DFT results

LiAc2PdO6 [P21/c]
functional: r²SCAN
energy of formation: -2.38 eV/atom

FeSn2O2Cl2 [C2/m]
functional: r2SCAN+U+rVV10
shear modulus: 19.2 GPa
Young's modulus: 48.3 GPa
Poisson ratio: 0.26
density: 4.84 g/cm³
hydrostatic bulk modulus: 28.1 GPa
universal anisotropy index: 1.6

PrPmO2(O2) [Cm]
functional: r²SCAN
remark: 4f levels left out
energy above hull: 3 meV/atom
density: 6.62 g/cm³

Na6VBr8 (sodium vanadium bromide) [Fm-3m]
functional: r2SCAN+U+rVV10
energy above hull: 8 meV/atom
density: 3.44 g/cm³

Sr2Au3Sn [R-3m]
functional: PBEsol
remark: without LO-TO splitting
top optical phonon: 166 cm-1

Cd2Pb2SnS5 (cadmium lead tin sulfide) [R3m]
functional: PET-OMat-S+D3(BJ) (machine-learned potential)
lowest optical phonon at the zone centre (negative if imaginary): 36.79 cm⁻¹

C14H13N5O5 [P-1], missing O atom, site 2i at 0.38 0.73 0.93, in equilibrium with the phases into which the crystal would decompose
functional: r2SCAN+rVV10 with HSE06 band edges
remark: Its formation energy is below zero at every Fermi level, so either the crystal takes up this defect in bulk, or a competing phase that would limit it isn't listed
formation energy with Fermi level in mid gap: -0.80 eV

BaCuSeF [P4/nmm], antisite Cu on the Ba sublattice
functional: r2SCAN with HSE06 band edges
unpaired electrons (charge -1): 0.00
unpaired electrons (charge -2): 1
unpaired electrons (charge -3): 0.00

Ti2Mn4Ga3C3 [C2/c]
functional: r²SCAN
net moment: 0.85 μB/atom

Cu-Sn compound Cu5Sn [C2]
functional: r²SCAN
states at Fermi level with spin-orbit coupling: 0.28 per eV per atom

ordered HfSe0.5S1.5 [P-3m1]
functional: r2SCAN+rVV10 shifted to the HSE06 gap
refractive index at long wavelengths: 2.86
electronic permittivity: 8.19
refractive index at 589 nm: 3.31
birefringence at long wavelengths: 0.402
birefringence at 589 nm: 0.562
onset of direct absorption at 1 per μm: 1.78 eV

In2GaN3 (indium gallium nitride) [Cmc21]
functional: PET-MAD-S 1.6 (machine-learned potential)
energy of formation: -0.28 eV/atom